Simulation summary

[r2SCAN+rVV10] Mn₂IrB₂ (space group #65) (remark: other calculations of this phase find no net moment): total spin moment = 6.48 μB per formula unit
[DFT-PBEsol] VReSe2Te2 (space group P-6m2) (remark: another spin order may be lower): magnetic moment = 0.81 μB/formula unit
[DFT-r2SCAN] Sc3As (space group Cmcm): total spin moment = 0.00 μB/formula unit
[PBE0] BaLu₂F₈ (space group #15): magnetic moment = 0.00 μB per formula unit
[DFT-HSE06] CaCo₂B₂N (space group #139) (remark: other calculations of this phase find no net moment): magnetic moment per formula unit = 1.3 μB
[r2SCAN+rVV10] TiTaO₄ (space group #65): net moment = 0.86 μB/formula unit
[r2SCAN+rVV10] TbInZrS₅ (space group #62) (remark: 4f moments left out): total spin moment = 0.00 μB per formula unit
[optB88-vdW] Ru₂Rh₂Co (space group #71) (remark: another spin order may be lower): magnetic moment per formula unit = 0.9 μB
[r2SCAN+rVV10] LaF₃ (space group #194): total magnetic moment = 0.00 μB per formula unit
[DFT-r2SCAN] Zr(CN₂)₂ (space group #136): total spin moment = 0.00 μB per formula unit
[DFT-HSE06] Mn₂Ni₄Zn₃ (space group #12) (remark: another spin order may be lower): total magnetic moment = 9.58 μB/formula unit
[DFT-r2SCAN] Ru₂Ir₃B₃ (space group #194) (remark: the magnetic order is undecided): net moment per formula unit = 0.00 μB
[r2SCAN+rVV10] K₃Ac₂Te₄I (space group #11): total spin moment = 0.00 μB/formula unit
[HISS] Li₃CeSb₂ (space group #164) (remark: other calculations of this phase find no net moment): magnetic moment = 1.00 μB per formula unit
[r2SCAN+rVV10] Sc₅Hf₅Si₆ (space group #38): net moment per formula unit = 0.00 μB
[DFT-HSE06] Hf2TaNbTi4O16 (space group Imm2) (remark: another spin order may be lower): magnetic moment = 2.00 μB per formula unit
[r2SCAN+rVV10] CdI2-type GeI₂: magnetic moment per formula unit = 0.00 μB
[DFT-r2SCAN] HfZrMoCo (space group #99): net magnetic moment = 0.46 μB/formula unit
[DFT-PBEsol] Pt7Ni (space group P2/m) (remark: another spin order may be lower): total magnetic moment = 1.55 μB/formula unit
[BEEF-vdW] Y₃CoNi₂ (space group #123): magnetic moment = 0.49 μB per formula unit
[DFT-PBE] MoAl₅ (space group #182): total magnetic moment = 0.00 μB per formula unit
[DFT-PBE] Mn4ZnAl11 (space group P4mm) (remark: another spin order may be lower): magnetic moment per formula unit = 7.92 μB
[DFT-PBEsol] FeIr₆Au (space group #123) (remark: another spin order may be lower): magnetic moment = 2.83 μB/formula unit
[r2SCAN+rVV10] Pt₂Sn₂TeS (space group #4): total spin moment = 0.00 μB per formula unit
[DFT-r2SCAN] wurtz-stannite Ag₂CdGeS₄: total magnetic moment per formula unit = 0.00 μB
[r2SCAN+U+rVV10] LaNi₂AsO₆ (space group #1): net moment per formula unit = 0.00 μB
[DFT-r2SCAN] alpha-YSF (space group P4/nmm): magnetic moment per formula unit = 0.00 μB
[DFT-PBEsol] VO2 (space group I41/amd) (remark: another spin order may be lower): net magnetic moment per formula unit = 1.0 μB
[DFT-PBE] PdNi (space group C2/m): total magnetic moment = 1.05 μB/formula unit
[r2SCAN+U] gamma-Fe₂SiO₄: net magnetic moment per formula unit = 0.00 μB
[r2SCAN+rVV10] NdScBr3 (space group C2/m) (remark: 4f moments left out): net magnetic moment = 0.00 μB per formula unit
[r2SCAN+U] Li₃Cr₂O₅ (space group #12): total spin moment per formula unit = 0.00 μB